With r2SCAN+rVV10 with HSE06 band edges, we obtain for tetragonal MgF₂(110) with a cubic BP(110) overlayer a valence band offset ΔEv (positive if lower in MgF₂) of 6.05 eV and a conduction band offset ΔEc (positive if lower in MgF₂) of -1.63 eV. With r2SCAN, we obtain for Fe4NiRh3 (I4/mmm) a formation energy per atom of -0.15 eV per atom. With r2SCAN, we obtain for the (101) face of Zn₂SiO₄ phase II (half a layer of Zn termination above Zn and O) a surface formation energy of 1.15 J/m^2. Calculations on valence-band holes in ordered Mg₂Ge₀.₅Si₀.₅ (P4/mmm, No. 123) with HSE06 + spin-orbit coupling yield a thermoelectric power (TEP) at 900 K with doping of 1e+18 per cubic centimetre of 32 uV/K, a thermoelectric power (TEP) at 900 K with doping of 1e+19 per cubic centimetre of 265 uV/K, a thermoelectric power (TEP) at 900 K with doping of 1e+20 per cubic centimetre of 290 uV/K and a thermoelectric power (TEP) at 900 K with doping of 1e+21 per cubic centimetre of 120 uV/K. Calculations on Al₃Ag₇ (C2/m, No. 12) (+2.25% [001]/[010] shear strain) with r2SCAN (remark: doubtful) yield a D(E) averaged from about 0.2 eV below to about 0.2 eV above EF of 0.230 states/eV per atom. With r2SCAN+rVV10, we obtain for P-WCu₂S₄ a per-axis rms displacement of Cu atoms from equilibrium at 298 K of 0.125 Å, a per-axis rms displacement of W atoms from equilibrium at 298 K of 0.093 Å and a per-axis rms displacement of S atoms from equilibrium at 298 K of 0.116 Å. Calculations on HfFe₂CaO₆ (R3, No. 146) with PBEsol (remark: not the ground state; doubtful) yield a formation energy per atom of -2.26 eV per atom. Calculations on BaCo₂P₂O₈ (P2₁/c, No. 14) with r2SCAN+U yield an elastic constant C44 of 30.2 GPa, an elastic constant C55 of 30.2 GPa, an elastic constant C66 of 32.8 GPa, an elastic constant C15 of -10.5 GPa, an elastic constant C25 of -8.4 GPa and an elastic constant C35 of 3.5 GPa.